Simulation summary

According to hybrid DFT (HSE06), GeSiAsP (space group P3m1) has a theoretical layer band gap of 1.72 eV.